{"formula": "H₃IO₂", "sg": "P-1, no. 2", "xc": "r²SCAN+D4", "density [g/cm^3]": 3.26, "formation energy ΔEcp relative to the most competing phases [meV atom⁻¹]": 81}